First-principles data

1. CuFe2Rh3S8 (R3m): r2SCAN meta-GGA phonon free energy F_ph(50 K) 44 meV/atom, phonon free energy F_ph(100 K) 42 meV/atom, phonon free energy F_ph(200 K) 30 meV/atom, phonon free energy F_ph(298 K) 8 meV/atom, phonon free energy F_ph(600 K) -99 meV/atom, phonon free energy F_ph(1000 K) -300 meV/atom
2. NiSeO3·2H2O (P21/c): r²SCAN+U phonon free energy F_ph(50 K) 159 meV/atom, phonon free energy F_ph(100 K) 158 meV/atom, phonon free energy F_ph(200 K) 151 meV/atom, phonon free energy F_ph(298 K) 138 meV/atom, phonon free energy F_ph(600 K) 73 meV/atom, phonon free energy F_ph(1000 K) -59 meV/atom